DFT results

| Crystal | Symmetry | Case | Theory | Theoretical band-gap energy [eV] |
|---|---|---|---|---|
| NaGaO2 | I-42d | -1% biaxial strain in the (100) plane | RS-DDH | 6.0 |